DFT results

- Mg4FeRh5 in P4/mmm: r2SCAN calculated bandgap energy 0.0 eV
- Ca3PuBr8 in R-3m: r²SCAN+rVV10 magnitude of ms(Pu) with SOC 5.34 μB, total spin magnetic moment with spin-orbit coupling 5.86 μB per formula unit
- BaSr2MgSi2O8 in P-3m1, Li on Sr's site: r²SCAN with HSE06 band edges (remark: further charges may be stable) zero-phonon line energy E_ZPL for capture of an electron by the defect with charge 0 5.33 eV, Franck–Condon shift for electron capture at charge 0 1.27 eV, average vibrational quantum for electron capture by a centre of charge 0 64 meV, lower bound on the Huang–Rhys factor S for electron capture in charge state 0 19.7, classical barrier for nonradiative electron capture in the 0 charge state 3.25 eV, PL peak position for radiative electron capture by the 0 charge state 4.06 eV
- rock-salt ScSb in Fm-3m: r²SCAN+rVV10 Sc RMS displacement per axis at 298 K 0.090 Å, Sb RMS displacement per axis at 298 K 0.082 Å
- TeSe5 in C2, holes: r²SCAN with spin–orbit coupling (remark: The undoped crystal's own electrons and holes change the coefficient by 10 μV/K or more up to 10¹⁸ per cm³ at 900 K, and the second set's often at heavier doping and lower temperature too. Those values hang on the gap, and on giving electrons and holes the same relaxation time. r2SCAN usually makes a gap too narrow. HSE06 gives these bands a gap of 1.30 eV) maximum power factor divided by relaxation time at 300 K 37 ×10¹⁰ W/(m K² s), maximum power factor divided by relaxation time at 600 K 73 ×10¹⁰ W/(m K² s), maximum power factor divided by relaxation time at 900 K 98 ×10¹⁰ W/(m K² s)
- CsVS2 in C2/c, T/K = 300: r²SCAN+rVV10 median group speed of heat-carrying modes in the direction of poorest heat conduction 1.3 km s⁻¹, median lifetime of heat-carrying phonons along the direction of lowest thermal conductivity 11 ps
- monoclinic Ni3Sn4(001)/tetragonal CdZnTe2(001) [zincblende (100)] Schottky contact: r²SCAN+rVV10 with HSE06 band edges (remark: this method failed a lab check: a barrier's change between two metals on one substrate) electron Schottky barrier 0.83 eV, hole Schottky barrier 0.70 eV
- Zr4Ru7Ge6 in Im-3m: r2SCAN Zr 4d orbital occupancy per atom 2.9, Zr 4d-band center vs. EF (occupied states) -2.86 eV, Ru 4d orbital occupancy per atom 7.4, Ru 4d-band center vs. EF (occupied states) -2.59 eV, Ge 4s orbital occupancy per atom 1.3, Ge 4s-band center vs. EF (occupied states) -9.38 eV
- RbK2TaSe4 in I-42m: r²SCAN with spin–orbit coupling split-off energy Δso 0.19 eV, spin splitting ΔEVB 0.00 meV, k-linear spin-splitting coefficient of the valence band 0.08 eV Å, conduction-band spin splitting 0.00 meV, coefficient α of the linear-in-k spin splitting in the conduction band 0.07 eV Å
- CoSi3P3 (102) surface in P21, terminated by Si over P, from the bulk band edges: HSE06 E_vac − E_VBM 6.1 eV
- RbLiZn3O4 in Cm: PBEsol heat of formation -1.5 eV atom⁻¹
- Ga6Se5S in Cm, free-standing 2D crystal, 1 monolayer: HISS (remark: doubtful) E_vac − E_VBM 6.7 eV